Calculated properties

r²SCAN+rVV10 run on Y6BiTe5 (space group C2/m) finished: absorption of a small sphere in water (400 to 700 nm) = 16 μm²/μm³, absorption of a small sphere in water (700 to 1350 nm) = 24 μm²/μm³
r²SCAN run on Y2Cu2Te (space group P-6m2) finished: lattice constant a = 4.132 Å, lattice constant c = 7.837 Å, density = 6.197 g/cm³, mean distance to the nearest neighbour = 2.791 Å, mean distance from Te to its 6 nearest neighbours = 3.172 Å